Computed values

r2SCAN run on Sr2ZnTeO6 (P21/c) finished: volume of the unit cell = 251.2 Å³, number of formula units Z = 2
r2SCAN+rVV10 run on C14H20N2O2 (P21/c) finished: volume of the unit cell (Z = 2) = 598.9 Å³
r2SCAN+rVV10 run on LaAuSn (P63mc) finished: unit cell volume (Z = 2) = 155.5 Å³
PBEsol run on CoGa2O4 (Imma) finished: volume of the unit cell (Z = 4) = 284.2 Å³
r2SCAN run on BaHf3N4 (P63/mmc) finished: unit cell volume = 215.2 Å³, number of atoms in the cell = 16, volume per atom = 13.45 Å³
r2SCAN+U run on CsSrPuBr6 (P-31c) finished: volume of the unit cell = 815.0 Å³, number of formula units Z = 2
r2SCAN run on NbO2 (P21/c) finished: unit cell volume = 290.2 Å³, number of formula units Z = 8, volume per atom = 12.09 Å³
r2SCAN run on Ca2Mg2Hf3ZrO12 (P41) finished: conventional cell volume = 964.8 Å³, number of atoms in the cell = 80